First-principles data

When Li3NbO4 [P-3m1] is calculated with PBEsol, the cell volume (Z = 2) is 188.5 Å³.